Calculated properties

When an a-SiO2/largely crystalline HfO2 stack with a dipole layer of BaO_x, 3.6×10¹⁴ cations cm⁻² is calculated with r2SCAN with HSE06's opening (remark: a learned potential made the glass; this method failed its lab check), the calculated slab Eg is 4.843 eV.